{"compound": "Li2AgZnF6", "space_group": "P1", "method": "DFT-r2SCAN", "m_e* (DOS) [m_e]": 19, "N_C (300 K) [cm^-3]": 2e+21, "energy of the next same-spin conduction band above the lowest conduction band [eV]": 3.42, "hole mass [m_e]": 7.0, "hole density-of-states effective mass [m_e]": 9.6, "300 K effective density of valence-band states N_V [cm^-3]": 7.5e+20}
{"compound": "KNa(BH4)2", "space_group": "R-3m", "method": "DFT-r2SCAN", "m_e* (DOS) [m_e]": 2.3, "N_C (300 K) [cm^-3]": 8.9e+19, "energy separation between the two lowest conduction bands [eV]": 0.90, "hole mass [m_e]": 5.3, "hole density-of-states effective mass [m_e]": 13, "300 K effective density of valence-band states N_V [cm^-3]": 1.2e+21}
{"compound": "C10H18CdN4O8", "space_group": "C2/m", "method": "r2SCAN+rVV10", "m_e* (DOS) [m_e]": 7.0, "N_C (300 K) [cm^-3]": 4.7e+20, "energy separation between the two lowest conduction bands [eV]": 0.00, "hole mass [m_e]": 5.2, "hole density-of-states effective mass [m_e]": 7.3, "300 K effective density of valence-band states N_V [cm^-3]": 5e+20}
{"compound": "Cu3MoO5(SO4)", "space_group": "Pnma", "method": "DFT-r2SCAN", "m_e* (DOS) [m_e]": 7.4, "N_C (300 K) [cm^-3]": 5e+20, "energy of the next same-spin conduction band above the lowest conduction band [eV]": 0.00, "hole mass [m_e]": 3.1, "hole density-of-states effective mass [m_e]": 6.3, "300 K effective density of valence-band states N_V [cm^-3]": 4e+20}
{"compound": "Ag2Hf(BO3)2", "space_group": "C2/m", "method": "DFT-r2SCAN", "m_e* (DOS) [m_e]": 0.44, "N_C (300 K) [cm^-3]": 7.2e+18, "energy separation between the two lowest conduction bands [eV]": 2.74, "hole mass [m_e]": 2.3, "hole density-of-states effective mass [m_e]": 4.0, "300 K effective density of valence-band states N_V [cm^-3]": 2e+20}
{"compound": "Li4Zn(NH2)6", "space_group": "C222_1", "method": "DFT-r2SCAN", "m_e* (DOS) [m_e]": 0.51, "N_C (300 K) [cm^-3]": 9.2e+18, "energy separation between the two lowest conduction bands [eV]": 1.18, "hole mass [m_e]": 2.8, "hole density-of-states effective mass [m_e]": 3.2, "300 K effective density of valence-band states N_V [cm^-3]": 1.5e+20}
{"compound": "MnScCl5", "space_group": "C2/c", "method": "r2SCAN+U+rVV10", "m_e* (DOS) [m_e]": 9.9, "N_C (300 K) [cm^-3]": 7.8e+20, "energy of the next same-spin conduction band above the lowest conduction band [eV]": 0.03, "hole mass [m_e]": 11, "hole density-of-states effective mass [m_e]": 9.3, "300 K effective density of valence-band states N_V [cm^-3]": 7.1e+20}
{"compound": "CsErSiS4", "space_group": "P2_12_12_1", "method": "r2SCAN+rVV10", "m_e* (DOS) [m_e]": 2.8, "N_C (300 K) [cm^-3]": 1.2e+20, "energy separation between the two lowest conduction bands [eV]": 0.00, "hole mass [m_e]": 2.3, "hole density-of-states effective mass [m_e]": 5.1, "300 K effective density of valence-band states N_V [cm^-3]": 2.9e+20}
{"compound": "CaRhTeO6", "space_group": "P-31c", "method": "DFT-r2SCAN", "m_e* (DOS) [m_e]": 3.0, "N_C (300 K) [cm^-3]": 1.3e+20, "energy of the next same-spin conduction band above the lowest conduction band [eV]": 0.00, "opposite-spin CB edge relative to the overall CB minimum [eV]": 2.26, "hole mass [m_e]": 3.9, "hole density-of-states effective mass [m_e]": 4.5}
{"compound": "CaLaO2I", "space_group": "P2_1/m", "method": "r2SCAN+rVV10", "m_e* (DOS) [m_e]": 2.4, "N_C (300 K) [cm^-3]": 9.5e+19, "energy separation between the two lowest conduction bands [eV]": 0.00, "hole mass [m_e]": 3.2, "hole density-of-states effective mass [m_e]": 8.3, "300 K effective density of valence-band states N_V [cm^-3]": 6e+20}
{"compound": "CsRbCoBr4", "space_group": "P2_1/m", "method": "r2SCAN+U+rVV10", "m_e* (DOS) [m_e]": 14, "N_C (300 K) [cm^-3]": 1.4e+21, "energy of the next same-spin conduction band above the lowest conduction band [eV]": 0.01, "hole mass [m_e]": 4.6, "hole density-of-states effective mass [m_e]": 6.8, "300 K effective density of valence-band states N_V [cm^-3]": 4.4e+20}
{"compound": "K2Tl3InCl6", "space_group": "C2/m", "method": "r2SCAN+rVV10", "m_e* (DOS) [m_e]": 0.93, "N_C (300 K) [cm^-3]": 2.2e+19, "energy separation between the two lowest conduction bands [eV]": 0.36, "hole mass [m_e]": 0.66, "hole density-of-states effective mass [m_e]": 1.9, "300 K effective density of valence-band states N_V [cm^-3]": 6.5e+19}
{"compound": "BiRuO4", "space_group": "Pc", "method": "DFT-r2SCAN", "m_e* (DOS) [m_e]": 2.5, "N_C (300 K) [cm^-3]": 9.9e+19, "energy of the next same-spin conduction band above the lowest conduction band [eV]": 0.03, "hole mass [m_e]": 1.3, "hole density-of-states effective mass [m_e]": 2.5, "300 K effective density of valence-band states N_V [cm^-3]": 1e+20}
{"compound": "Sr(NH3)2I2", "space_group": "C2/m", "method": "r2SCAN+rVV10", "m_e* (DOS) [m_e]": 0.38, "N_C (300 K) [cm^-3]": 6e+18, "energy separation between the two lowest conduction bands [eV]": 0.55, "hole mass [m_e]": 2.2, "hole density-of-states effective mass [m_e]": 3.7, "300 K effective density of valence-band states N_V [cm^-3]": 1.8e+20}
{"compound": "CdMn2O4", "space_group": "I41/amd", "method": "r2SCAN+U", "m_e* (DOS) [m_e]": 1.8, "N_C (300 K) [cm^-3]": 6.3e+19, "energy of the next same-spin conduction band above the lowest conduction band [eV]": 0.08, "hole mass [m_e]": 2.1, "hole density-of-states effective mass [m_e]": 5.2, "300 K effective density of valence-band states N_V [cm^-3]": 3e+20}
{"compound": "MgCd3O4", "space_group": "P-43m", "method": "DFT-r2SCAN", "m_e* (DOS) [m_e]": 0.18, "N_C (300 K) [cm^-3]": 2e+18, "energy separation between the two lowest conduction bands [eV]": 4.80, "hole mass [m_e]": 2.6, "hole density-of-states effective mass [m_e]": 9.3, "300 K effective density of valence-band states N_V [cm^-3]": 7.1e+20}
{"compound": "Cs2PaAt6", "space_group": "Fm-3m", "method": "r2SCAN+rVV10", "m_e* (DOS) [m_e]": 8.4, "N_C (300 K) [cm^-3]": 6.1e+20, "energy of the next same-spin conduction band above the lowest conduction band [eV]": 0.00, "hole density-of-states effective mass [m_e]": 19, "300 K effective density of valence-band states N_V [cm^-3]": 2.1e+21, "valence-band separation E_v1 − E_v2 within the VBM spin channel [eV]": 1.03}
{"compound": "Rb2HgCl2F2", "space_group": "I4/mmm", "method": "r2SCAN+rVV10", "m_e* (DOS) [m_e]": 0.57, "N_C (300 K) [cm^-3]": 1.1e+19, "energy separation between the two lowest conduction bands [eV]": 3.77, "hole mass [m_e]": 2.8, "hole density-of-states effective mass [m_e]": 7.3, "300 K effective density of valence-band states N_V [cm^-3]": 5e+20}
{"compound": "beta-Zn2P2O7", "space_group": "C2/m", "method": "DFT-r2SCAN", "m_e* (DOS) [m_e]": 0.43, "N_C (300 K) [cm^-3]": 7.2e+18, "energy separation between the two lowest conduction bands [eV]": 3.18, "hole mass [m_e]": 1.4, "hole density-of-states effective mass [m_e]": 1.9, "300 K effective density of valence-band states N_V [cm^-3]": 6.3e+19}
{"compound": "K3CeSb2O6", "space_group": "P-3m1", "method": "r2SCAN+U", "m_e* (DOS) [m_e]": 1.5, "N_C (300 K) [cm^-3]": 4.4e+19, "energy of the next same-spin conduction band above the lowest conduction band [eV]": 0.88, "opposite-spin CB edge relative to the overall CB minimum [eV]": 0.01, "hole density-of-states effective mass [m_e]": 26, "300 K effective density of valence-band states N_V [cm^-3]": 3.3e+21}
{"compound": "C16H13NO7Zn", "space_group": "P-1", "method": "r2SCAN+rVV10", "m_e* (DOS) [m_e]": 8.7, "N_C (300 K) [cm^-3]": 6.5e+20, "energy separation between the two lowest conduction bands [eV]": 0.00, "hole mass [m_e]": 2.9, "hole density-of-states effective mass [m_e]": 4.0, "300 K effective density of valence-band states N_V [cm^-3]": 2e+20}
{"compound": "Rb3Pm2SmO6", "space_group": "C2/m", "method": "DFT-r2SCAN", "m_e* (DOS) [m_e]": 1.3, "N_C (300 K) [cm^-3]": 3.9e+19, "energy separation between the two lowest conduction bands [eV]": 0.75, "hole mass [m_e]": 2.7, "hole density-of-states effective mass [m_e]": 8.1, "300 K effective density of valence-band states N_V [cm^-3]": 5.7e+20}
{"compound": "Li3LuP2", "space_group": "P-3m1", "method": "DFT-r2SCAN", "m_e* (DOS) [m_e]": 0.95, "N_C (300 K) [cm^-3]": 2.3e+19, "energy separation between the two lowest conduction bands [eV]": 2.25, "hole mass [m_e]": 0.36, "hole density-of-states effective mass [m_e]": 0.54, "300 K effective density of valence-band states N_V [cm^-3]": 9.8e+18}
{"compound": "Cd2OS", "space_group": "Pnma", "method": "DFT-r2SCAN", "m_e* (DOS) [m_e]": 0.13, "N_C (300 K) [cm^-3]": 1.2e+18, "energy separation between the two lowest conduction bands [eV]": 1.67, "hole mass [m_e]": 0.74, "hole density-of-states effective mass [m_e]": 3.6, "300 K effective density of valence-band states N_V [cm^-3]": 1.7e+20}